AsCoSc2 (Amm2) by r²SCAN => unit cell volume 138.5 Å³, number of atoms in the cell 8